DFT results

[r2SCAN meta-GGA] strontium titanium ruthenium oxide Sr4TiRuO8 (No. 65) (remark: other calculations of this phase find no net moment): total magnetic moment = 2.00 μB/formula unit